DFT results

compound	space group	method	E_hull [meV atom⁻¹]	E_coh [eV atom⁻¹]	electronic DOS g(E_F) [per eV per atom]	bare Sommerfeld coefficient [mJ/(mol K²)]	calculated density [g/cc]	ΔH_f (incl. SOC) [eV atom⁻¹]
Mg₂IrSb	P6₃/mmc	r²SCAN	9	3.73	0.22	2.04	7.92	-0.445